Simulation summary

| Compound | Method | Unit-cell volume [Å³] | Number of atoms in the cell |
|---|---|---|---|
| full-Heusler Co2TiSi | LDA | 178.3 | 16 |